First-principles data

cesium scandium sulfide CsSc20S22 (#25)
functional: r2SCAN+rVV10
total spin moment: 0.00 μB/formula unit

SrIr4Sn6 (I-42m)
functional: r²SCAN
total spin moment: 0.00 μB/formula unit

zinc indium gallium oxide ZnInGaO4 (#11)
functional: r2SCAN+rVV10
total spin moment: 0.00 μB/formula unit

rhenium osmium carbide Re2OsC (#186)
functional: r²SCAN
total spin moment: 0.00 μB/formula unit

intermetallic Cr3Ni3Pd (#44)
functional: r²SCAN
total spin moment: 0.00 μB/formula unit

KPbLaSn2Te5 (#160)
functional: HSE06+D3
total spin moment: 0.00 μB/formula unit

BiCr2I3 (C2/m)
functional: r2SCAN+rVV10
total spin moment: 0.00 μB/formula unit

Suzuki-type Li6MgBr8 (#225)
functional: r²SCAN
total spin moment: 0.00 μB/formula unit

MgSrCaFeO6 (#216)
functional: LDA
remark: doubtful: the smearing may have much effect on the result; another spin order may be lower
total spin moment: 3.88 μB/formula unit

CuInGeS4 (#82)
functional: r2SCAN+rVV10
total spin moment: 0.00 μB/formula unit

intermetallic Co3IrGa4 (#47)
functional: optB86b-vdW
remark: another spin order may be lower
total spin moment: 0.58 μB/formula unit

CsCl-type TiAu
functional: PBEsol
remark: doubtful; another spin order may be lower
total spin moment: 0.88 μB/formula unit

RuAsTe (P21/c)
functional: r2SCAN+rVV10
total spin moment: 0.00 μB/formula unit

uranium rhenium boride UReB3 (#194)
functional: r²SCAN
remark: the magnetic order is undecided
total spin moment: 0.00 μB/formula unit

intermetallic AgFeRh4Al2 (#123)
functional: r2SCAN+rVV10
remark: another spin order may be lower
total spin moment: 4.79 μB/formula unit

cobalt fluoride CoF3 (#140)
functional: HSE06
total spin moment: 0.00 μB/formula unit

cesium vanadium manganese fluoride Cs2VMnF6 (#225)
functional: LDA
total spin moment: 2.0 μB/formula unit

manganese ruthenium germanide Mn3Ru3Ge2 (#38)
functional: r2SCAN+rVV10
remark: another spin order may be lower
total spin moment: 11.60 μB/formula unit

NiCu (Pm-3m)
functional: PBEsol
total spin moment: 0.20 μB/formula unit

B1 ScAs
functional: r2SCAN+rVV10
total spin moment: 0.00 μB/formula unit

potassium hafnium titanium nitride KHfTiN3 (#63)
functional: HSE06
total spin moment: 0.00 μB/formula unit

ZrSiTe (#63)
functional: PBE
total spin moment: 0.00 μB/formula unit

Ti2FeIr2PdAl2 (#115)
functional: MN15-L
remark: another spin order may be lower
total spin moment: 1.04 μB/formula unit

CsCl-type VMn
functional: r²SCAN
total spin moment: 0.21 μB/formula unit